{"formula": "Ga2 Se1 Te2", "sg": "Imm2", "xc": "AFQMC on the volume (against r2SCAN+rVV10)", "ΔV/V (AFQMC − DFT) [%]": -0.5}
{"formula": "Al1 Cs2 F6 Li1", "sg": "P-3m1", "xc": "AFQMC on the volume (against r2SCAN)", "ΔV/V (AFQMC − DFT) [%]": -1.6}